Simulation summary

compound; space group; theory; result
Nb5Au2; I4/mmm; r2SCAN meta-GGA; "E_hull 32 meV per atom; E_coh per atom 5.69 eV atom⁻¹; density of states at the Fermi level 0.92 per eV per atom; unrenormalized Sommerfeld coefficient γ_0 15.12 mJ/(mol K²); ρ 11.4 g/cc; formation energy per atom including spin-orbit coupling -0.131 eV atom⁻¹"
Ca2MgAu3Al4; P-4m2; r2SCAN meta-GGA; "E_hull 62 meV per atom; E_coh per atom 3.62 eV atom⁻¹; density of states at the Fermi level 0.48 per eV per atom; unrenormalized Sommerfeld coefficient γ_0 11.2 mJ/(mol K²); ρ 6.50 g/cc; formation energy per atom including spin-orbit coupling -0.601 eV atom⁻¹"
Ba8Ru3N8; C2/m, No. 12; r2SCAN meta-GGA; "E_hull 30 meV per atom; E_coh per atom 4.50 eV atom⁻¹; density of states at the Fermi level 0.44 per eV per atom; unrenormalized Sommerfeld coefficient γ_0 19.6 mJ/(mol K²); ρ 5.81 g/cc"
CeNiIn; P-62m; r2SCAN meta-GGA; "E_hull 0.0 meV per atom; E_coh per atom 4.16 eV atom⁻¹; density of states at the Fermi level 1.41 per eV per atom; unrenormalized Sommerfeld coefficient γ_0 9.93 mJ/(mol K²); ρ 8.20 g/cc"
Ti4MoPd; P4/mmm, No. 123; r2SCAN meta-GGA; "E_hull 60 meV per atom; E_coh per atom 4.97 eV atom⁻¹; density of states at the Fermi level 1.14 per eV per atom; unrenormalized Sommerfeld coefficient γ_0 16.20 mJ/(mol K²); ρ 6.81 g/cc"
CuScTiS4; Imma; r2SCAN meta-GGA; "E_hull 0.0 meV per atom; E_coh per atom 5.01 eV atom⁻¹; density of states at the Fermi level 0.03 per eV per atom; unrenormalized Sommerfeld coefficient γ_0 0.49 mJ/(mol K²); ρ 3.58 g/cc"
PdTe4; Pmna, No. 53; r²SCAN+rVV10; "E_hull 69 meV per atom; E_coh per atom 3.03 eV atom⁻¹; density of states at the Fermi level 0.38 per eV per atom; unrenormalized Sommerfeld coefficient γ_0 4.40 mJ/(mol K²); ρ 7.29 g/cc; formation energy per atom including spin-orbit coupling -0.140 eV atom⁻¹"
Cr2TiTe6; C2/m, No. 12; r²SCAN+rVV10; "E_hull 22 meV per atom; E_coh per atom 3.56 eV atom⁻¹; density of states at the Fermi level 0.34 per eV per atom; unrenormalized Sommerfeld coefficient γ_0 7.20 mJ/(mol K²); ρ 6.24 g/cc; formation energy per atom including spin-orbit coupling -0.513 eV atom⁻¹"
Eu3ReO6; P21/c, No. 14; r2SCAN meta-GGA; "E_hull 25 meV per atom; E_coh per atom 5.89 eV atom⁻¹; density of states at the Fermi level 0.85 per eV per atom; unrenormalized Sommerfeld coefficient γ_0 20.0 mJ/(mol K²); ρ 8.75 g/cc; formation energy per atom including spin-orbit coupling -2.785 eV atom⁻¹"
Sc2Ge; P4/nmm, No. 129; r2SCAN meta-GGA; "E_hull 57 meV per atom; E_coh per atom 4.74 eV atom⁻¹; density of states at the Fermi level 0.55 per eV per atom; unrenormalized Sommerfeld coefficient γ_0 3.87 mJ/(mol K²); ρ 4.36 g/cc"
ordered Pd3In0.5Ga0.5; P4/mmm, No. 123; r2SCAN meta-GGA; "E_hull 48 meV per atom; E_coh per atom 4.19 eV atom⁻¹; density of states at the Fermi level 0.80 per eV per atom; unrenormalized Sommerfeld coefficient γ_0 7.56 mJ/(mol K²); ρ 11.14 g/cc"
V4W4Mo; I4/mmm; r2SCAN meta-GGA; "E_hull 42 meV per atom; E_coh per atom 6.30 eV atom⁻¹; density of states at the Fermi level 0.76 per eV per atom; unrenormalized Sommerfeld coefficient γ_0 16.02 mJ/(mol K²); ρ 12.98 g/cc; formation energy per atom including spin-orbit coupling -0.049 eV atom⁻¹"